Calculated properties

formula	symmetry	system	theory	remark	result
LaCuAl	P2$_{1}$/c, #14	-	r2SCAN	-	unscreened plasma energy of free electrons 2.69 eV; least unscreened plasma energy over polarisations 2.39 eV; lowest plasmon 12.51 eV; plasmonic quality −ε1/ε2 at 633 nm 0.13; sunlight absorbed by an opaque piece 41 %; daylight through a 10 nm film 25 %
wurtzite ZnO	P63mc	Al on Zn's site next to In on Zn's site	HSE06	shallow levels aren't counted	only stable charge 2 e